Simulation summary

## hexagonal KZnP (space group P6<sub>3</sub>/mmc, no. 194)
full matrix elements in PBEsol, on HSE06's bands results
μ<sub>e</sub> from full e–ph matrix elements: 410 cm2/V·s

## orthorhombic Ti<sub>2</sub>W<sub>10</sub>Al<sub>3</sub>Cu (space group Fmm2, no. 42), biaxially strained by +1.5% in the (001) plane
r²SCAN results
cell length a: 10.13 Å
unit cell dimension b: 10.14 Å
lattice parameter c: 9.728 Å
mass density: 13.83 g/cm^3
average nearest-neighbor distance: 2.552 Å
shortest Cu nearest-neighbour distance: 2.721 Å

## a-Zr<sub>0.62</sub>Hf<sub>0.38</sub>O<sub>1.04</sub>N<sub>0.64</sub>
r²SCAN+rVV10 results
remark: a learned potential made the glass
glass-limit thermal conductivity at 300 K from Cahill's formula: 0.99 W/m-K
Cahill–Pohl κ<sub>min</sub> in the high-temperature limit: 1.1 W/m-K
longitudinal acoustic velocity: 5.50 km/s
transverse elastic wave velocity: 2.85 km/s

## cubic RhCuZnGa (space group F-43m, no. 216)
r²SCAN results
real part of the dielectric function at 633 nm: -4.9
imaginary part of the dielectric function at 633 nm: 6.7

## InSn4As5 (space group R3m)
r²SCAN+rVV10 results
computed direct band gap: 0.49 eV
computed energy gap including spin-orbit interaction: 0.36 eV

## orthorhombic Ag<sub>4</sub>In (space group Fdd2, no. 43)
r²SCAN results
Fermi-level DOS projected onto Ag 4d orbitals (per eV per Ag atom): 0.038
Fermi-level DOS projected onto In 5s orbitals (per eV per In atom): 0.079
Fermi-level DOS projected onto In 5p orbitals (per eV per In atom): 0.53

## monoclinic CsCeCu<sub>2</sub>Cl<sub>8</sub> (space group C2/m, no. 12)
HSE06 results
computed direct band gap: 2.18 eV

## rhombohedral InGa<sub>12</sub>Al<sub>6</sub> (space group R-3m, no. 166)
r²SCAN results
average QTAIM charge of In: 0.15 e
average QTAIM charge of Ga: -0.45 e
average QTAIM charge of Al: 0.88 e

## orthorhombic PbAl<sub>2</sub>O<sub>4</sub> (space group Ama2, no. 40)
r²SCAN results
maximum directional lattice thermal conductivity at 300 K from the Boltzmann transport equation with r2SCAN: 2.92 W/m-K

## trigonal Ge<sub>3</sub>S<sub>2</sub>Se<sub>2</sub>Te<sub>2</sub> (space group P3m1, no. 156)
r²SCAN+D3(BJ) results
enthalpy of formation: -0.1 eV atom⁻¹

## orthorhombic VAu<sub>2</sub> (space group Immm, no. 71), evaluated at temperature T = 600 K
r²SCAN results
median mean free path (MFP) of heat-conducting phonons: 12 nm
median v<sub>g</sub> (heat carriers): 2.0 km/s
median relaxation time of heat-carrying phonons: 6.3 ps

## CrSi2-type TaGe<sub>2</sub>, evaluated at temperature T = 600 K
r²SCAN results
median mean free path (MFP) of heat-conducting phonons: 21 nm
median v<sub>g</sub> (heat carriers): 2.8 km/s
median relaxation time of heat-carrying phonons: 7.6 ps

## orthorhombic MgPd<sub>2</sub>Si (space group Cmcm, no. 63)
r²SCAN+rVV10 results
net magnetic moment μ: 0.0 Bohr magnetons per atom

## orthorhombic CdSnPAs (space group I2<sub>1</sub>2<sub>1</sub>2<sub>1</sub>, no. 24)
r²SCAN results
cell length a: 6.000 Å
unit cell dimension b: 6.062 Å
lattice parameter c: 11.83 Å
mass density: 5.204 g/cm^3
average nearest-neighbor distance: 2.568 Å
shortest P nearest-neighbour distance: 2.541 Å

## ZrSi2-type HfSi<sub>2</sub>, +1.5% (010) biaxial strain, out-of-plane dimension fixed
PET-OMat-S (machine-learned potential) results
lowest Γ-point phonon frequency excluding acoustic modes (imaginary reported as negative): 97.55 cm⁻¹

## cubic CaLaCoGa (space group F-43m, no. 216)
r²SCAN results
remark: not the ground state
mass density: 5.234 g/cm^3
average nearest-neighbor distance: 3.165 Å
cell length a: 7.309 Å
⟨d⟩ from the Co site to its 8 NNs: 3.165 Å